First-principles data

La4In3 (I4/mmm) was studied in r²SCAN, where its ωp,mid/ωp,max (principal values) equals 1, its solar absorptivity of a planar surface equals 39 %, its visible light transmission (VLT) at 10 nm film thickness equals 23 %, its −ε1/ε2 at 350 nm equals 0.58, its reflectivity at 350 nm equals 54 % and its ΔR between polarizations at 350 nm equals 3 points.
BaFeF6 (I4/mmm) was studied in r2SCAN+U, where its energy above hull (E_hull) equals 95 meV atom⁻¹ and its density equals 2.95 g/cc.
scandium antimonide (P63/mmc) was studied in r2SCAN+rVV10, where its modulus of rigidity (G) equals 44.3 GPa, its Young's modulus of elasticity equals 110 GPa, its Poisson coefficient equals 0.25, its density equals 5.39 g/cc, its incompressibility K equals 72.1 GPa and its universal anisotropic index equals 0.56. As measured, ScSb (Fm-3m) has a bulk modulus of 58 GPa.
A Hg vacancy (V_Hg) in HgCd2Se3 (Cc) was studied in HSE06, where its (2+/0) charge transition level above the VBM equals 0.45 eV, its (2+/0) charge transition level below the CBM equals 0.49 eV, its (0/2−) charge transition level above the VBM equals 0.55 eV and its (0/2−) charge transition level below the CBM equals 0.39 eV.
Sr5MgO6 (C2/m) was studied in PBEsol0, where its calculated direct band gap equals 5.638 eV.
Within r2SCAN+U, AcFeTeO6 (P-31c) is found to have a splitting between the top valence band and the next same-spin band of 0.00 eV.
ordered Mg0.5Zn0.5Se (P3m1) was studied in r2SCAN+rVV10, where its me* equals 0.17 m₀.
Within r2SCAN+U, Mn3Cr2Si3O12 garnet is found to have a total magnetic moment per atom of 1.05 μ_B/atom.